Computed values

r2SCAN+U gives MnWO4 (space group Cmcm) a unit cell volume (Z = 4) of 344.2 Å³.